Simulation summary

antifluorite dimagnesium carbide, -2.25% equibiaxial strain in (001), other strain components zero by GGA-PBEsol => average electron effective mass 0.26 m_0
Ga2NSc6 (Fm-3m, #225), under biaxial strain of +0.5% in the (001) plane by LDA => theoretical electronic band gap 0.00 eV
Pd2InAl (P4/mmm) by SevenNet-l3i5 (machine-learned potential) => E_form -0.69 eV per atom
K2Nb2O7Sr (I4/mmm, #139) by GGA-PBEsol => Debye temperature derived from elastic moduli 489.9 K